NaW2O6 (space group Cmcm)
functional: DFT (r2SCAN)
calculated density: 7.17 g/cm3
cohesive energy per atom: 6.02 eV/atom
density of states at the Fermi energy: 0.133 per eV per atom

AcOI (space group Pnma)
functional: DFT (PBE)
calculated density: 6.65 g/cm3
decomposition energy (negative if stable): 161 meV per atom
cohesive energy per atom: 5.32 eV/atom

MnAs (space group P6_3/mmc)
functional: DFT (r2SCAN)
calculated density: 6.03 g/cm3
decomposition energy (negative if stable): 30 meV per atom
cohesive energy per atom: 3.47 eV/atom
density of states at the Fermi energy: 0.30 per eV per atom
measured: MnAs (hexagonal, P63/mmc): density 6.2 g/cm³ (X-ray diffraction)

KAg2SbSe4 (space group I222)
functional: DFT (PBE)
calculated density: 4.67 g/cm3
decomposition energy (negative if stable): 21 meV per atom
cohesive energy per atom: 2.76 eV/atom

Ba3MoO6 (space group Fm-3m)
functional: DFT (PBE)
calculated density: 5.71 g/cm3
decomposition energy (negative if stable): 84 meV per atom
cohesive energy per atom: 5.54 eV/atom

K4TeO5 (space group I4)
functional: DFT (r2SCAN)
calculated density: 3.38 g/cm3
decomposition energy (negative if stable): -61 meV per atom
cohesive energy per atom: 3.59 eV/atom

CsCr2F6 (space group Imma)
functional: DFT (r2SCAN)
calculated density: 4.06 g/cm3
cohesive energy per atom: 4.47 eV/atom
density of states at the Fermi energy: 0.32 per eV per atom

PbMgSe2 (space group Pmmn)
functional: rev-vdW-DF2
calculated density: 6.41 g/cm3

Ba2NiTiO6 (space group R-3m)
functional: r2SCAN+rVV10
calculated density: 6.28 g/cm3
cohesive energy per atom: 5.84 eV/atom

LiH (space group Fm-3m)
functional: DFT (PBEsol)
calculated density: 0.842 g/cm3
avg. NN distance r_NN: 1.986 angstrom
unit-cell edge length a: 3.973 angstrom
⟨d_NN⟩ (Li site, 6-fold coordination): 1.986 angstrom
measured: density 0.78 g/cm³ (288 to 293 K), a = 4.085 Å (rock salt, X-ray diffraction)

Sr4Ni2Ti2O11 (space group I4/mmm)
functional: DFT (r2SCAN)
calculated density: 5.44 g/cm3
decomposition energy (negative if stable): 34 meV per atom
cohesive energy per atom: 5.75 eV/atom

cubic SrTiO3
functional: DFT (r2SCAN)
calculated density: 5.11 g/cm3
cohesive energy per atom: 6.45 eV/atom
measured: density 5.13 g/cm³ (isometric, single crystal)

VO (space group Cmc21)
functional: r2SCAN+U+rVV10
calculated density: 5.59 g/cm3
measured: VO (rock-salt, Fm-3m): density 5.758 g/cm³ (287 K)

LaBr2F (space group P6_3/mmc)
functional: DFT (r2SCAN)
calculated density: 4.68 g/cm3
decomposition energy (negative if stable): -6 meV per atom
cohesive energy per atom: 4.92 eV/atom

CsAlO2 (space group Fd-3m)
functional: DFT (r2SCAN)
calculated density: 4.75 g/cm3
decomposition energy (negative if stable): -162 meV per atom
cohesive energy per atom: 5.26 eV/atom

beta-As2Te3 (space group R-3m)
functional: DFT (r2SCAN)
calculated density: 6.00 g/cm3
cohesive energy per atom: 2.48 eV/atom
measured: As2Te3 (C2/m): density 6 g/cm³ (300 K), cohesive energy 2.64 eV per atom (heats of formation)

Nb4NiSi (space group P4/mcc)
functional: DFT (r2SCAN)
calculated density: 7.96 g/cm3
cohesive energy per atom: 6.24 eV/atom
density of states at the Fermi energy: 0.86 per eV per atom

CsCu3S2 (space group C2/m)
functional: r2SCAN+rVV10
calculated density: 5.60 g/cm3
decomposition energy (negative if stable): 17 meV per atom
cohesive energy per atom: 3.81 eV/atom

Ca5Pd3Sb2 (space group P2_1/m), spin-restricted
functional: r2SCAN+rVV10
calculated density: 5.22 g/cm3
cohesive energy per atom: 3.82 eV/atom
density of states at the Fermi energy: 0.33 per eV per atom

Li2TeCl6 (space group P-31m)
functional: DFT (r2SCAN)
calculated density: 2.90 g/cm3
decomposition energy (negative if stable): 59 meV per atom
cohesive energy per atom: 2.74 eV/atom

AlSb (space group F-43m)
functional: DFT (PBEsol)
calculated density: 4.209 g/cm3
avg. NN distance r_NN: 2.671 angstrom
unit-cell edge length a: 6.168 angstrom
⟨d_NN⟩ (Sb site, 4-fold coordination): 2.671 angstrom
measured: density 4.26 g/cm³ (300 K), a = 6.136 Å (sphalerite, 298 K)

Tb6OsIr (space group I222), spin-restricted
functional: DFT (r2SCAN)
calculated density: 10.67 g/cm3
density of states at the Fermi energy: 0.844 per eV per atom

Mg2Ti2NbN5 (space group I41/a)
functional: DFT (r2SCAN)
calculated density: 5.15 g/cm3
decomposition energy (negative if stable): 39 meV per atom
cohesive energy per atom: 5.83 eV/atom
density of states at the Fermi energy: 0.27 per eV per atom

Ca2CuO2Br2 (space group I4/mmm)
functional: r2SCAN+rVV10
calculated density: 4.38 g/cm3
decomposition energy (negative if stable): -16 meV per atom
cohesive energy per atom: 4.66 eV/atom